Task: estimate the LDA result for MgCd2ZnO4 (R3m).
Answer: unit cell volume (hexagonal axes) 327.1 Å³, number of formula units Z 3 and volume per atom 13.63 Å³

Q: What does r2SCAN give for BaAgSeF (P4/nmm)?
A: The unit cell volume is 179.8 Å³ and the number of atoms in the cell is 8.

Task: estimate the MACE-MPA-0 (machine-learned potential) result for Ba2Ca2SiGeS8 (Pm).
Answer: cell volume V 362.5 Å³, number of formula units Z 1 and volume per atom 25.90 Å³

Task: estimate the r2SCAN+rVV10 result for Pd3AuBi6Sb2 (R-3).
Answer: volume of the unit cell (hexagonal axes) 912.6 Å³ and number of atoms in the cell 36

Task: estimate the r2SCAN result for half-Heusler titanium cobalt antimonide.
Answer: unit cell volume 200.5 Å³, number of formula units Z 4 and volume per atom 16.71 Å³

Q: What does LAK give for Rb4Mg2SnSi (Amm2)?
A: The unit-cell volume is 653.6 Å³ and the number of formula units Z is 2.

Q: What does r2SCAN give for Sc5Zr3N8 (R-3m)?
A: The cell volume V (hexagonal axes, Z = 3) is 557.8 Å³ and the volume per atom is 11.62 Å³.

Task: estimate the HSE06 result for β-Cr2N (P-31m).
Answer: unit cell volume 82.98 Å³ and number of atoms in the cell 9